Simulation summary

Within WC, cubic Al3Ti is found to have a cell volume (Z = 1) of 61.76 Å³.
Within r2SCAN, Ti3CN [C2/m] is found to have a volume of the unit cell (Z = 4) of 233.6 Å³ and a volume per atom of 11.68 Å³.